Pu2S3O12 in C2/c / r²SCAN+U / magnetic moment 10.00 μB/formula unit
KGe2N3 in Cmc2_1 / DFT (r2SCAN) / total magnetic moment per formula unit 0.00 μB
AlPtTi in P6_3/mmc / DFT (r2SCAN) / net magnetic moment 0.00 μB per formula unit
MnBaCs2Br6 in P-3m1 / r²SCAN+rVV10 (remark: another spin order may be lower) / total magnetic moment 5.0 μB/formula unit
Pd3Gd in Pm-3m / PBE+D3 (remark: in its own antiferromagnetic order) / net moment per formula unit 0.00 μB
IrMnSrO6 in P312 / r²SCAN+U / net magnetic moment 0.00 μB per formula unit
C8H8CoN4O2S2 in P21/c / r²SCAN+rVV10 / total spin moment 0.00 μB per formula unit
SnMn2O6 in P4_2/mnm / r²SCAN+rVV10 / net magnetic moment per formula unit 0.00 μB
Ba8RhPd2In in P2/m / DFT (r2SCAN) / total magnetic moment 0.76 μB/formula unit
Sc2SiO5 (scandium oxyorthosilicate) in P2_1/c / DFT (r2SCAN) / net magnetic moment 0.00 μB per formula unit
KSi2As2 in Immm / r²SCAN+rVV10 / magnetic moment per formula unit 0.00 μB
POBr9 in P6_3 / r²SCAN+D4 / net magnetic moment 0.00 μB/formula unit
NbCrBa2S4O2 in I4/mmm / HISS (remark: not the ground state) / net moment 3.0 μB per formula unit
CoGeO2 in Cm / rev-vdW-DF2 (remark: not the ground state) / total spin moment 0.00 μB/formula unit
NiFe7B4 in Cmm2 / revPBE (remark: another spin order may be lower) / total magnetic moment 12.60 μB/formula unit
PdOsLu in P6_3/mmc / DFT (r2SCAN) / total spin moment per formula unit 0.00 μB
Li5GeN3 in C2221 / DFT (r2SCAN) / magnetic moment per formula unit 0.00 μB
B7O9F3 in C2 / DFT-PBE / net moment 0.00 μB/formula unit
monoclinic lutetium oxide in C2/m / DFT (r2SCAN) / total magnetic moment per formula unit 0.00 μB
HgPt2Ca2 in Immm / DFT (r2SCAN) / net moment 0.00 μB per formula unit
Rb3PbMn2Br9 in P-3m1 / r²SCAN+U+rVV10 / net magnetic moment per formula unit 0.00 μB
Co2NiCu in Imm2 / vdW-DF-cx (remark: another spin order may be lower) / net magnetic moment per formula unit 3.76 μB
α-TeVO4 in P2_1/c / DFT (r2SCAN) / net moment per formula unit 1.00 μB
Ni2PdAl in P4/mmm / WC (remark: another spin order may be lower) / total magnetic moment 0.56 μB/formula unit
InPt7Si2 in I4/mmm / DFT (r2SCAN) / magnetic moment 0.00 μB/formula unit
AlO(OH) (aluminum oxyhydroxide) in Fdd2 / hybrid DFT (HSE06) / magnetic moment 0.00 μB/formula unit
RhSe2O8 in C2/m / vdW-DF (remark: another spin order may be lower) / magnetic moment 0.99 μB/formula unit
AlMn4V3 in Pmmm / r²SCAN+rVV10 / net moment 4.1 μB/formula unit
AuFePd2 in P4/mmm / DFT-PBEsol / magnetic moment 3.60 μB/formula unit
Li3Nb2S4Cl in R-3m / DFT (r2SCAN) / total spin moment 0.00 μB per formula unit
IrVO4 in Cmcm / DFT (r2SCAN) / magnetic moment 0.00 μB/formula unit
chalcopyrite silver gallium selenide / HSEsol / net magnetic moment per formula unit 0.00 μB